{"formula": "10H-SiC", "sg": "#156", "case": "point defect N_C, Wyckoff position 1a (0, 0, 0.68)", "xc": "r2SCAN with HSE06 band edges", "ε(+1/0) − Ev [eV]": 2.84, "donor ionization energy (+1/0) [eV]": 0.06, "measured": "SiC (4H, P63mc): defect level below the conduction band = 61 meV, or 0.061 eV (for N, 298 K, donor, hexagonal site); SiC (6H, P63mc): defect level below the conduction band = 81 meV, or 0.081 eV (for N, donor, h site)"}
{"formula": "WO3", "sg": "#57", "case": "point defect V_O, crystallographic site 4d, (x, y, z) = (0.5, 0.74, 0.25)", "xc": "DD-RSH-CAM", "remark": "further charges may be stable; The perfect crystal gains by a distortion that a defect or a carrier set off in another calculation, so it is probably unstable at 0 K, and these numbers are for the undistorted form", "ε(+2/+1) − Ev [eV]": 3.40, "Ec − ε(+2/+1) [eV]": 0.47}
{"formula": "ScAsS3", "sg": "#62", "case": "point defect Mg_Sc", "xc": "HSE06", "ε(+1/-1) − Ev [eV]": 0.55, "Ec − ε(+1/-1) [eV]": 1.04}
{"formula": "SnGa5La3O14", "sg": "#150", "case": "point defect F_O, Wyckoff position 2d (1/3, 2/3, 0.82)", "xc": "HSE06", "remark": "By its imaginary polar vibration the perfect crystal would distort at 0 K, and these numbers are for the undistorted form", "ε(+1/-1) − Ev [eV]": 4.46, "Ec − ε(+1/-1) [eV]": 0.72}
{"formula": "HfZrO4", "sg": "Cmmm", "case": "Ti on Zr's site", "xc": "r2SCAN with HSE06 band edges", "ε(+1/0) − Ev [eV]": 0.60, "donor ionization energy (+1/0) [eV]": 4.69, "acceptor ionization energy (0/-1) [eV]": 3.84, "Ec − ε(0/-1) [eV]": 1.45, "ε(-1/-2) − Ev [eV]": 4.89, "Ec − ε(-1/-2) [eV]": 0.40}
{"formula": "ordered Mg0.5Hg0.5Se", "sg": "#156", "case": "point defect V_Se, Wyckoff position 1a (0, 0, 0.63)", "xc": "DD-RSH-CAM", "ε(+2/0) − Ev [eV]": 1.19, "Ec − ε(+2/0) [eV]": 0.43}
{"formula": "3R-MoSeS", "sg": "#160", "case": "point defect S_Mo", "xc": "r2SCAN+rVV10 with HSE06 band edges", "acceptor ionization energy (0/-1) [eV]": 0.63, "Ec − ε(0/-1) [eV]": 0.75, "ε(-1/-2) − Ev [eV]": 1.15, "Ec − ε(-1/-2) [eV]": 0.23}
{"formula": "Ca5B3O9F", "sg": "#8", "case": "point defect N_O, Wyckoff position 4b at (0.43, 0.23, 0.24)", "xc": "r2SCAN with HSE06 band edges", "ε(+1/0) − Ev [eV]": 0.81, "donor ionization energy (+1/0) [eV]": 5.23, "acceptor ionization energy (0/-1) [eV]": 2.69, "Ec − ε(0/-1) [eV]": 3.35}